Calculated properties

When the NbIr(110) (P4/mmm)/CaGa2As2(10-14) (R-3m) interface is calculated with r2SCAN+rVV10 with HSE06 band edges (remark: this method failed a lab check: a barrier's change between two metals on one substrate), the n-type SBH is 0.78 eV and the p-type SBH is -0.38 eV.

We ran r2SCAN+rVV10 with HSE06 band edges on the V(110) (Im-3m)/ZrO2(110) (Pca2_1) interface (remark: this method failed a lab check: a barrier's change between two metals on one substrate) and found that its n-type SBH is 1.05 eV and its p-type SBH is 4.45 eV.

When face-centered cubic W is calculated with PET-MAD-S 1.6 (machine-learned potential) (remark: doubtful: the cell is unstable against strain in DFT), the elastic tensor component C11 is 159.8 GPa, the elastic tensor component C12 is 275.7 GPa and the elastic tensor component C44 is -5.76 GPa.

We ran r2SCAN+rVV10 on Cs2CuNbSe4 in Fddd (at 300 K) and found that its third-order force as a percentage of the second-order force for classical thermal displacements is 21, its four-phonon share of heat-carrying phonon scattering in per cent is 13 and its off-diagonal contribution to lattice thermal conductivity in percent is 13.

When NdBiO2Br2 in P4/nmm is calculated with r2SCAN, the calculated density is 6.84 g/cm^3 and the signed distance to the hull of all other phases (positive above) is 12 meV per atom.

We ran r2SCAN on Mg2Rh9Ir in P4/mmm and found that its mean atoms-in-molecules (AIM) basin volume for Mg is 4.9 Å^3, its mean atoms-in-molecules (AIM) basin volume for Rh is 16.0 Å^3 and its mean atoms-in-molecules (AIM) basin volume for Ir is 15.0 Å^3.

We ran r2SCAN on SrMgB2O5 in P2_1/c and found that its static εr is 7.9.

When a missing As atom (v_As) in MgGa2SnAs4 in I-42m is calculated with DD-RSH-CAM (remark: further charges may be stable), the E(+1/-1) - E_VBM is 1.06 eV and the E_CBM - E(+1/-1) is 0.25 eV.

When a neutral missing I atom (v_I) in RbGeBr2I in P2_1/m (30-atom cell) is calculated with BEEF-vdW, the calculated width of the largest electronic gap close to EF is 1.981 eV and the calculated energy gap between occupied and unoccupied states is 0.658 eV.

We ran r2SCAN+rVV10 on C12H11NO3 in Pc and found that its electron effective mass along the a axis is 1.8 m₀, its me* along b is 18 m₀ and its effective electron mass along c* is 25 m₀.

When Ta2Si(101) (I4/mcm) on an InTaO4(010) (P2/c) substrate is calculated with r2SCAN+rVV10 (remark: this method failed a lab check: work of separation), the work of separation is 2.19 J/m2.

When YbPtP in P-6m2 is calculated with r2SCAN, the imaginary part of the interband dielectric function at 0.5 eV is 54, the imaginary part of the interband dielectric function at 1 eV is 25, the imaginary part of the interband dielectric function at 1.25 eV is 13, the imaginary part of the interband dielectric function at 1.5 eV is 16 and the imaginary part of the interband dielectric function at 2 eV is 12.